Na2Cr3Hf4Si3O24 [P-1] / r²SCAN / conventional cell volume 1126 Å³ / number of formula units Z 2
ScAl2N3 [P3m1, no. 156] / PET-OMAD-S (machine-learned potential) / conventional cell volume (6 atoms) 70.13 Å³